Computed values

Compound & Space group & Method & Remark & Bulk/shear modulus ratio & Longitudinal sound velocity [km s⁻¹] & v$_{t}$ [km s⁻¹] & Debye velocity [km s⁻¹] & Debye characteristic temperature [K] & Minimum lattice thermal conductivity [W m⁻¹ K⁻¹] \\
\hline
ordered Mg$_{0.8}$Zn$_{0.2}$Rh & P4/mmm & r²SCAN & metallic, and in good metals electrons carry most of the heat & 1.98 & 5.44 & 2.99 & 3.33 & 407 & 1.1 \\
MgSO4 & Pnma & r²SCAN & - & 1.02 & 5.54 & 3.61 & 3.96 & 520 & 1.4 \\
Ti$_{2}$Pd$_{3}$Cu & P4mm & r²SCAN & metallic, and in good metals electrons carry most of the heat & 3.03 & 5.29 & 2.53 & 2.85 & 346 & 0.96 \\
Ba$_{2}$Zn$_{2}$As$_{2}$O & P6$_{3}$/mmc & r²SCAN & - & 1.61 & 4.31 & 2.51 & 2.78 & 290 & 0.64 \\
Ti$_{3}$Ni$_{4}$Bi$_{4}$ & I$\bar{4}$2m & r²SCAN & - & 1.99 & 4.42 & 2.42 & 2.70 & 298 & 0.71 \\
CoRuSn$_{4}$ & I422 & r²SCAN & metallic, and in good metals electrons carry most of the heat & 1.73 & 4.66 & 2.67 & 2.96 & 330 & 0.78 \\
KVO2(SO4) & P212121 & r²SCAN & - & 1.90 & 4.16 & 2.31 & 2.58 & 319 & 0.84 \\
SrAgAl$_{2}$Si & Imm2 & r²SCAN & metallic, and in good metals electrons carry most of the heat & 1.40 & 5.51 & 3.33 & 3.68 & 399 & 0.90 \\
SrWNiP$_{2}$ & I$\bar{4}$m2 & r²SCAN & metallic, and in good metals electrons carry most of the heat & 2.21 & 4.53 & 2.41 & 2.69 & 302 & 0.74 \\
Zr$_{8}$Ir & I4/mmm & r²SCAN & metallic, and in good metals electrons carry most of the heat & 5.47 & 4.05 & 1.55 & 1.76 & 188 & 0.51 \\
WPt$_{5}$Cu$_{2}$ & I4/mmm & r²SCAN & metallic, and in good metals electrons carry most of the heat & 2.81 & 4.40 & 2.16 & 2.43 & 297 & 0.82 \\
BaAl$_{2}$Ti$_{2}$O$_{8}$ & P$\bar{3}$ & r²SCAN & - & 2.67 & 5.98 & 2.99 & 3.35 & 393 & 1.0 \\
VWNi$_{6}$ & Pmm2 & r²SCAN & metallic, and in good metals electrons carry most of the heat & 2.57 & 5.97 & 3.02 & 3.39 & 450 & 1.3 \\
BaLuFe4O7 & P21 & r²SCAN+U & - & 3.06 & 5.34 & 2.55 & 2.87 & 357 & 1.0 \\
Sr$_{2}$CaPd$_{6}$PtB$_{2}$ & R$\bar{3}$m & r²SCAN & metallic, and in good metals electrons carry most of the heat & 2.30 & 4.50 & 2.36 & 2.64 & 304 & 0.77 \\
Sc$_{2}$IrPt & P4/mmm & r²SCAN & metallic, and in good metals electrons carry most of the heat & 2.92 & 4.56 & 2.21 & 2.49 & 287 & 0.75 \\
BaAu$_{12}$ & I4/mmm & r²SCAN & metallic, and in good metals electrons carry most of the heat & 6.79 & 2.94 & 1.03 & 1.17 & 129 & 0.38 \\
Y$_{5}$MgAl$_{4}$ & P4/mmm & r²SCAN & metallic, and in good metals electrons carry most of the heat & 1.62 & 5.29 & 3.08 & 3.41 & 352 & 0.76 \\
La$_{2}$Rh$_{3}$Cu & R$\bar{3}$m & r²SCAN & metallic, and in good metals electrons carry most of the heat & 3.87 & 4.20 & 1.84 & 2.08 & 235 & 0.63 \\
CaTeO4 & I41/a & r²SCAN & - & 2.10 & 5.39 & 2.91 & 3.25 & 409 & 1.1 \\
Sr$_{2}$Sb$_{2}$O$_{2}$Te$_{3}$ & C2/m & r²SCAN+rVV10 & - & 1.86 & 3.38 & 1.89 & 2.11 & 209 & 0.44 \\
Tb3CuAl3Ge2 & P-62m & r²SCAN & metallic, and in good metals electrons carry most of the heat & 1.59 & 4.79 & 2.80 & 3.11 & 343 & 0.79 \\
La$_{5}$In$_{2}$Ga & Pbam & r²SCAN & metallic, and in good metals electrons carry most of the heat & 1.96 & 3.33 & 1.83 & 2.04 & 192 & 0.39 \\
VW5Al2 & P-4m2 & r²SCAN & metallic, and in good metals electrons carry most of the heat & 1.75 & 5.62 & 3.20 & 3.56 & 429 & 1.1 \\
Sc$_{2}$(CN$_{2}$)$_{3}$ (scandium carbodiimide) & R$\bar{3}$c & r²SCAN & - & 2.78 & 7.45 & 3.67 & 4.12 & 515 & 1.5 \\
Sr$_{2}$Ni$_{3}$ & Cmce & r²SCAN & metallic, and in good metals electrons carry most of the heat & 2.29 & 4.05 & 2.13 & 2.38 & 261 & 0.63 \\
CeHf$_{3}$O$_{8}$ & P$\bar{1}$ & r²SCAN & - & 1.93 & 4.92 & 2.73 & 3.04 & 393 & 1.1 \\
La$_{5}$SiTe$_{4}$ & I4/m & r²SCAN+rVV10 & metallic, and in good metals electrons carry most of the heat & 1.92 & 4.03 & 2.23 & 2.49 & 231 & 0.46 \\
Ca$_{2}$Zn$_{17}$ & R$\bar{3}$m & r²SCAN & metallic, and in good metals electrons carry most of the heat & 1.69 & 4.66 & 2.68 & 2.97 & 353 & 0.88 \\
Ag$_{5}$Sb & C2/m & r²SCAN & metallic, and in good metals electrons carry most of the heat & 5.17 & 3.37 & 1.32 & 1.50 & 168 & 0.47 \\
NbWMo & Fmm2 & r²SCAN & metallic, and in good metals electrons carry most of the heat & 2.37 & 5.60 & 2.91 & 3.26 & 381 & 0.98 \\
TiPd$_{5}$Sn & P4/mmm & r²SCAN & metallic, and in good metals electrons carry most of the heat & 2.43 & 4.96 & 2.56 & 2.86 & 334 & 0.86 \\